Compound, Symmetry, System, Functional, Remark, Transverse speed of sound in a polycrystal [km/s], Elastic Debye temperature [K]
Fr3CuAg2Bi2, C2/m, -, PBEsol, -, 0.874, 87.24
Cu2ZnBr2I2, #1, -, GFN1-xTB (tight binding), -, 1.493, 159.5
Sr3MnFeO7, #63, -, SevenNet-l3i5 (machine-learned potential), not the ground state, 3.170, 448.7
Ba2CuAuO4, C2/m, -, PBEsol, -, 1.857, 242.8
Sc3SiSe2, #12, "chemically ordered, C2/m", MACE-MPA-0 (machine-learned potential), -, 3.485, 417.5
Zn4CdS2Te3, #8, -, PET-MAD-S 1.6 (machine-learned potential), -, 2.158, 242.6
OsP4, #20, -, PBEsol, -, 4.157, 550.7
TiPt5Au3, #44, -, EAM (force field), -, 1.345, 180.9